Simulation summary

Crystal	Space group	Theory	Result
TaNbMoP3	R3	r²SCAN+SOC	unit cell volume (hexagonal axes) 277.0 Å³; number of atoms in the cell 18
Cs2RbAg3Sb2	R-3m, #166	DFT (r2SCAN)	unit cell volume (hexagonal axes) 889.0 Å³; number of formula units Z 3
Mg5CdY8Ag2	I4/mmm, #139	PET-MAD-S 1.6 (machine-learned potential)	unit cell volume (32 atoms) 846.0 Å³
YBiTe	P4/nmm, #129	r²SCAN+rVV10	unit cell volume 177.2 Å³; number of formula units Z 2
PbB2Te4	I422, #97	DFT (r2SCAN)	unit cell volume 389.8 Å³; number of formula units Z 2
PbTi2O5	Pmmn, #59	r²SCANh	unit cell volume (Z = 2) 219.0 Å³; volume per atom 13.69 Å³
Ga2S3	R-3	r²SCAN+rVV10	unit cell volume (hexagonal axes) 554.5 Å³; number of atoms in the cell 30; volume per atom 18.48 Å³
Sr2RuSi	P4/nmm, #129	r²SCAN+rVV10	unit cell volume (8 atoms) 253.2 Å³